gadolinium scandium sulfide GdScS3 (Pnma)
functional: PBE+U
unit-cell volume (Z = 4): 435.6 Å³

intermetallic TiMo (Cmmm)
functional: DFT (LDA)
unit-cell volume: 59.93 Å³
number of formula units Z: 2
volume per atom: 14.98 Å³

B2 AlNi
functional: LAK
unit-cell volume: 24.07 Å³
number of atoms in the cell: 2
volume per atom: 12.04 Å³

intermetallic Au4Ag3In2 (C2/m)
functional: DFT-PBEsol
unit-cell volume (Z = 2): 318.4 Å³

μ-Co7Nb6
functional: DFT-HSE06
unit-cell volume (hexagonal axes, 39 atoms): 560.4 Å³
volume per atom: 14.37 Å³

Cr5Te6Se2 (C2/m)
functional: MACE-MPA-0 (machine-learned potential)
unit-cell volume: 651.4 Å³
number of atoms in the cell: 26
volume per atom: 25.06 Å³

HfNbN2 (P4/mmm)
functional: PET-OMat-S (machine-learned potential)
unit-cell volume: 136.6 Å³
number of formula units Z: 3

scandium nickel arsenide Sc2NiAs (Amm2)
functional: MACE-MPA-0 (machine-learned potential)
unit-cell volume (8 atoms): 142.4 Å³